First-principles data

DFT-r2SCAN predicts that a random solid solution of (TaxCr1−x)2AlC (x = 0.25) (space group P6_3/mmc, hexagonal) has a mixing energy of 52.8 meV per atom, a solid-solution interaction parameter W of 0.563 eV per shared site, a density of 7.03 g/cm^3 and an excess volume relative to Vegard's law of 2.3 %.

DFT-r2SCAN predicts that a random solid solution of Bi2O2Te0.75Se0.25 (space group I4/mmm, tetragonal) has a mixing energy of 3.8 meV per atom, a solid-solution interaction parameter W of 0.100 eV per shared site, a density of 9.32 g/cm^3 and an excess volume relative to Vegard's law of 1.2 %.

DFT-r2SCAN predicts that a random solid solution of Cu3Sb0.875As0.125S4 (space group I-42m, tetragonal) (remark: The semilocal gap was 0.15 eV narrower at other k-points than at the end members' valleys, so the gap is too wide by about that) has a mixing energy of 1.1 meV per atom, a solid-solution interaction parameter W of 0.079 eV per shared site, a density of 4.70 g/cm^3 and an excess volume relative to Vegard's law of 0.0 %.

r2SCAN+rVV10 gives a random solid solution of MoxMn1−xTe2 (x = 0.85) (space group P6_3/mmc, hexagonal) a mixing energy of 46.1 meV per atom, a solid-solution interaction parameter W of 1.085 eV per shared site, a density of 7.38 g/cm^3 and an excess volume relative to Vegard's law of -0.5 %.